Calculated properties

- Sb<sub>2</sub>S<sub>3</sub>(100) deposited on HfGeTe<sub>4</sub>(010): r²SCAN+rVV10 work of separation 0.371 J/m², shortest distance across 3.51 Å, interface dipole 0.191 eV
- rhombohedral GeO<sub>3</sub>Sn (space group R-3, rhombohedral): r²SCAN+rVV10 and r²SCAN strongest infrared line 498 cm-1, strongest infrared line's intensity 2265 km/mol, total infrared intensity 4193 km/mol, highest polar longitudinal frequency 730 cm-1
- cubic IrMnSiTi (space group F-43m, cubic): r²SCAN (remark: signs depend on the cell's orientation) piezoelectric strain coefficient (d14) -5.2 pC/N
- cubic AuCu<sub>4</sub>Zr (space group F-43m, cubic): TPSS density of states within about 0.2 eV of the Fermi level 0.546 states/eV per atom
- orthorhombic IrPt<sub>2</sub>Ru<sub>3</sub>Sn<sub>3</sub>Ti<sub>3</sub> (space group Imm2, orthorhombic): GGA-PBEsol volume 15.5 Å³ per atom
- (100) tetragonal BH<sub>4</sub>K surface, t<sub>film</sub> = 7.0 Å: LAK surface electron affinity 0.92 eV
- orthorhombic CoHfSi (space group Pnma, orthorhombic): r²SCAN+SOC orbital moments (spins along a, Co) 0.041 μB, orbital moments (spins along b, Co) 0.057 μB
- hexagonal Cs<sub>2</sub>F<sub>6</sub>GaNa: r²SCAN electron effective mass 0.51 electron masses
- trigonal Bi<sub>2</sub>Br<sub>2</sub>SeTe (space group P3m1, trigonal): r²SCAN+rVV10 field gradient Vzz (Te) -1.27 ×10²¹ V/m², field gradient's asymmetry (Te) 0.00, field gradient Vzz (Se) -7.16 ×10²¹ V/m², field gradient's asymmetry (Se) 0.00
- Ca3Mn2Si4O14 (space group C2/c): r²SCAN+U elastic constant (C46) 6.8 GPa
- V2CrTcNiAlB4 (space group Pmm2): r²SCAN (remark: the magnetic order is undecided) largest atomic moment 0.52 μB, magnetisation 0.14 T, size of the spin polarisation at Fermi level 5 %, lead of parallel spins over the best other order 1 meV per magnetic atom
- trigonal WReSe3Te (space group P3m1): rVV10 lowest optical phonon at the zone centre (negative if imaginary) 19.20 cm⁻¹
- orthorhombic Al<sub>4</sub>PtRu<sub>3</sub> (space group Pmmm, orthorhombic): r²SCAN states at the Fermi level per eV per atom of its element (Ru 4d) 0.99, states at the Fermi level per eV per atom of its element (Pt 5d) 0.20, states at the Fermi level per eV per atom of its element (Al 3p) 0.13
- ScMg2Ni (space group I4/mmm): r²SCAN bulk modulus 58 GPa
- monoclinic CaRb<sub>2</sub>S<sub>4</sub>Th (space group P2/m, monoclinic): r²SCAN+rVV10 energy above hull 6 meV/atom, cohesive energy 4.90 eV/atom, density 4.13 g/cm³, formation energy with spin-orbit coupling -2.081 eV/atom
- tetragonal C<sub>4</sub>N<sub>6</sub>Ni (space group P4<sub>2</sub>/mnm, tetragonal): r²SCAN electron density of states mass 1.6 m_e, effective density of conduction states at 300 K 5.1e+19 per cm³, distance to the next conduction band of its spin 0.23 eV, distance to the conduction bottom of the other spin 2.30 eV, hole mass 2.8 m_e, hole density of states mass 2.2 m_e